First-principles data

marcasite-type RuTe2, p-type conduction | HSE06 + spin-orbit coupling | thermopower at 900 K for a doping level of 1e+18 cm⁻³: 524 uV/K | thermopower at 900 K for a doping level of 1e+19 cm⁻³: 379 uV/K | thermopower at 900 K for a doping level of 1e+20 cm⁻³: 196 uV/K | thermopower at 900 K for a doping level of 1e+21 cm⁻³: 81 uV/K
AlRbF4 (space group #123), p-type conduction | HSE06 + spin-orbit coupling | thermopower at 900 K for a doping level of 1e+18 cm⁻³: 901 uV/K | thermopower at 900 K for a doping level of 1e+19 cm⁻³: 702 uV/K | thermopower at 900 K for a doping level of 1e+20 cm⁻³: 504 uV/K | thermopower at 900 K for a doping level of 1e+21 cm⁻³: 306 uV/K
LBO (LiB3O5), n-type carriers | HSE06 + spin-orbit coupling | thermopower at 900 K for a doping level of 1e+18 cm⁻³: -768 uV/K | thermopower at 900 K for a doping level of 1e+19 cm⁻³: -570 uV/K | thermopower at 900 K for a doping level of 1e+20 cm⁻³: -373 uV/K | thermopower at 900 K for a doping level of 1e+21 cm⁻³: -182 uV/K
Pb2ZrTiO6 (space group Cm), holes | r2SCAN + spin-orbit coupling | thermopower at 900 K for a doping level of 1e+18 cm⁻³: 663 uV/K | thermopower at 900 K for a doping level of 1e+19 cm⁻³: 466 uV/K | thermopower at 900 K for a doping level of 1e+20 cm⁻³: 282 uV/K | thermopower at 900 K for a doping level of 1e+21 cm⁻³: 145 uV/K